Task: estimate the r2SCAN+U result for O$_4$Ti$_3$ (Fmm2).
Answer: elastic stiffness C44 63.7 GPa, elastic stiffness C55 180 GPa and elastic stiffness C66 89.0 GPa

Task: estimate the DFT-r2SCAN result for B$_2$CoHf$_2$ (Cmmm).
Answer: total magnetic moment per atom 0.2 Bohr magnetons per atom